Simulation summary

According to DD-RSH-CAM with spin-orbit coupling, BiIn2AsS6 (#8) has a calculated excess of the least direct gap over the band gap by DD-RSH-CAM of 0.28 eV.